Calculated properties

formula; space group; system; method; vibrational entropy at 600 K (SCPH, PBEsol-corrected ML potential) [J/(mol K)]; SCPH phonon stabilisation temperature with an interatomic potential corrected to PBEsol [K]; degree of anharmonicity at 600 K neglecting zero-point vibrations, from SCPH with a PBEsol-corrected machine-learning potential
hexagonal Cs2KBi; P63/mmc, hexagonal; temperature: 600; self-consistent phonons (a learned potential corrected by PBEsol, on DFT's structure as the potential relaxed it when warm); 312.8; 0.0; 0.59